First-principles data

r²SCAN gives a neutral S vacancy in BaAg2SnS4 (I222) (S-rich) a formation energy E$_{f}$ of 1.67 eV. rVV10 gives a neutral I-site vacancy (site 2 of 3) in N$_{2}$H$_{3}$I$_{3}$ (P2$_{1}$/m, monoclinic) (32 atoms per supercell, pure elements as reference) (remark: doubtful: the cell isn't fully relaxed) a formation energy E$_{f}$ of 1.32 eV. rMS-RPBEl predicts that a neutral Sc-site vacancy (site 2 of 2) in Sc$_{3}$Pd$_{12}$Sn (P4/mmm, tetragonal) (32 atoms per supercell, pure elements as reference) (remark: doubtful: it includes the strain energy of another functional's geometry) has a formation energy E$_{f}$ of 5.27 eV. PET-OMAD-S (machine-learned potential) predicts that a neutral Ge-site vacancy (site 3 of 4) in SnSi$_{5}$C$_{2}$Ge$_{4}$ (P3m1, trigonal) (36 atoms per supercell, pure elements as reference) has a formation energy E$_{f}$ of 1.84 eV. r²SCAN predicts that a neutral Ta-site vacancy in Sr$_{2}$InTaO$_{6}$ (C2/m, monoclinic) (μ_Ta at the Ta-rich limit) has a formation energy E$_{f}$ of 17.09 eV. r²SCAN predicts that a neutral La-site vacancy in La$_{6}$UO$_{12}$ (R$\bar{3}$, rhombohedral) (38 atoms per supercell, pure elements as reference) has a formation energy E$_{f}$ of 13.97 eV. PET-OMAD-S (machine-learned potential) predicts that a neutral Mg antisite on the Ga site (5-fold site) in Sr$_{2}$Mg$_{4}$InGa$_{3}$ (P$\bar{4}$m2, tetragonal) (30 atoms per supercell, pure elements as reference) has a formation energy E$_{f}$ of 1.11 eV. r²SCAN gives a neutral O-site vacancy in KHo(CO$_{3}$)$_{2}$ (C2/c, monoclinic) (8f position, fractional coordinates 0.23, 0.02, 0.62, oxygen-rich environment) a formation energy E$_{f}$ of 4.76 eV.